Simulation summary

Crystal & Symmetry & Method & Result \\
\hline
Sc$_{2}$CO & R$\bar{3}$m & DFT (r2SCAN) & interband onset 0.46 eV; sunlight absorbed by an opaque piece 66 %; daylight through a 10 nm film 44 %; width of hyperbolic range 0.00 eV; mean interband ε2 from 800 to 2500 nm 6.8 \\
silver rhodium selenide AgRhSe$_{4}$ & P2/m & DFT (r2SCAN) & interband onset 0.44 eV; sunlight absorbed by an opaque piece 51 %; width of hyperbolic range 0.00 eV; mean interband ε2 from 800 to 2500 nm 18 \\